Calculated properties

Within PBEsol+DMFT, a two-dimensional (2D) nanosheet of HfNbS₂Te₂ (space group P2/m, monoclinic) (1 layer) is found to have a γ_el of 13.422 mJ/(mol K²). Within PBEsol+DMFT, TaV₂ Laves phase (space group Fd-3m, cubic) is found to have a γ_el of 17.640 mJ/(mol K²).